Computed values

filled skutterudite ThRu4P12 / r²SCAN / average vibrational frequency of the thorium atoms 70 cm⁻¹ / average vibrational frequency of the ruthenium atoms 227 cm⁻¹ / average vibrational frequency of the phosphorus atoms 334 cm⁻¹
GaAlVF6 (space group P312) / r2SCAN+U / average vibrational frequency of the gallium atoms 67 cm⁻¹ / average vibrational frequency of the aluminum atoms 450 cm⁻¹ / average vibrational frequency of the vanadium atoms 255 cm⁻¹ / average vibrational frequency of the fluorine atoms 310 cm⁻¹
ThRu2Si2 (space group I4/mmm) / r²SCAN / average vibrational frequency of the thorium atoms 84 cm⁻¹ / average vibrational frequency of the ruthenium atoms 191 cm⁻¹ / average vibrational frequency of the silicon atoms 336 cm⁻¹
La4Ti3O12 (space group R-3) / r²SCAN / average vibrational frequency of the lanthanum atoms 125 cm⁻¹ / average vibrational frequency of the titanium atoms 323 cm⁻¹ / average vibrational frequency of the oxygen atoms 394 cm⁻¹
YCu2F6 (space group C2/m) / r²SCAN / average vibrational frequency of the yttrium atoms 175 cm⁻¹ / average vibrational frequency of the copper atoms 161 cm⁻¹ / average vibrational frequency of the fluorine atoms 258 cm⁻¹
Sr6YCr(BO3)6 (space group R-3) / r2SCAN+U / average vibrational frequency of the strontium atoms 137 cm⁻¹ / average vibrational frequency of the yttrium atoms 186 cm⁻¹ / average vibrational frequency of the chromium atoms 321 cm⁻¹ / average vibrational frequency of the boron atoms 900 cm⁻¹ / average vibrational frequency of the oxygen atoms 473 cm⁻¹
CuCd2GaS4 (space group Cm) / r²SCAN / mean phonon frequency 187 cm⁻¹ / Debye temp. (from avg. phonon frequency) 359 K / widest phononic band gap 49 cm⁻¹ / ZPE 34.8 meV atom⁻¹ / specific heat at constant volume at 298 K 0.377 kJ/(kg K)
Y3TaO7 (space group P-1) / r²SCAN / average vibrational frequency of the yttrium atoms 186 cm⁻¹ / average vibrational frequency of the tantalum atoms 177 cm⁻¹ / average vibrational frequency of the oxygen atoms 423 cm⁻¹
Ba3Al2N4 (space group Pnna) / r²SCAN / average vibrational frequency of the barium atoms 96 cm⁻¹ / average vibrational frequency of the aluminum atoms 408 cm⁻¹ / average vibrational frequency of the nitrogen atoms 430 cm⁻¹
CdSnSbP (space group I2_12_12_1) / r2SCAN+rVV10 / average vibrational frequency of the cadmium atoms 96 cm⁻¹ / average vibrational frequency of the tin atoms 128 cm⁻¹ / average vibrational frequency of the antimony atoms 124 cm⁻¹ / average vibrational frequency of the phosphorus atoms 263 cm⁻¹
Na3Mg(CO3)(PO4) (space group P2_1/m) / r²SCAN / average vibrational frequency of the sodium atoms 187 cm⁻¹ / average vibrational frequency of the magnesium atoms 325 cm⁻¹ / average vibrational frequency of the carbon atoms 1013 cm⁻¹ / average vibrational frequency of the phosphorus atoms 651 cm⁻¹ / average vibrational frequency of the oxygen atoms 500 cm⁻¹
Ag6HfF12 (space group R-3) / r²SCAN / average vibrational frequency of the silver atoms 99 cm⁻¹ / average vibrational frequency of the hafnium atoms 150 cm⁻¹ / average vibrational frequency of the fluorine atoms 221 cm⁻¹